DFT results

When K6TaNbSe8 (R3) is calculated with DFT-PBEsol, the unit cell volume (hexagonal axes) is 1513 Å³ and the number of formula units Z is 3.
We ran r2SCAN+rVV10 on Ba2Np3S8 (C2/m) and found that its volume of the conventional unit cell (26 atoms) is 791.2 Å³.
We ran r2SCAN+rVV10 on CsTlAgI3 (P2_1/m) and found that its conventional cell volume (Z = 2) is 512.9 Å³.
We ran GFN1-xTB (tight binding) on Ge2C (P3m1) and found that its volume of the conventional unit cell (Z = 2) is 98.09 Å³.
We ran rev-vdW-DF2 on In2GaAlAs4 (I-4) and found that its conventional cell volume is 421.9 Å³ and its number of formula units Z is 2.
We ran RPBE on hcp In and found that its conventional cell volume is 58.11 Å³ and its number of atoms in the cell is 2.
When Ti3Se4 (P63/m) is calculated with DFT (r2SCAN), the cell volume V is 305.3 Å³, the number of atoms in the cell is 14 and the volume per atom is 21.81 Å³.
We ran r2SCAN+rVV10 on Cr2Se2S (C2/c) and found that its unit cell volume (40 atoms) is 749.6 Å³.
We ran hybrid DFT (HSE06) on perovskite BaZrS3 (Pnma) and found that its unit cell volume is 498.2 Å³, its number of formula units Z is 4 and its volume per atom is 24.91 Å³.
When ZrTaW4N6 (P3m1) is calculated with DFT-PBEsol, the unit cell volume is 124.0 Å³, the number of formula units Z is 1 and the volume per atom is 10.33 Å³.
When CoNiCu (Fmm2) is calculated with PET-OMat-S (machine-learned potential), the unit cell volume is 134.8 Å³ and the number of atoms in the cell is 12.
When MoPtSi (Pnma) is calculated with hybrid DFT (HSE06), the unit-cell volume (12 atoms) is 171.1 Å³.
When Rb2LiIrI2Br4 (C2/m) is calculated with DFT (r2SCAN), the volume of the unit cell (20 atoms) is 671.5 Å³.
We ran DFT (r2SCAN) on RbScHBP2O9 (P-1) and found that its cell volume V is 371.7 Å³, its number of atoms in the cell is 30 and its volume per atom is 12.39 Å³.
We ran PET-OMat-S (machine-learned potential) on Co2PtNi3 (R-3m) and found that its conventional cell volume (hexagonal axes) is 422.1 Å³, its number of atoms in the cell is 36 and its volume per atom is 11.72 Å³.
We ran DFT (r2SCAN) on double perovskite Ba2GdSbO6 and found that its cell volume is 612.8 Å³, its number of atoms in the cell is 40 and its volume per atom is 15.32 Å³.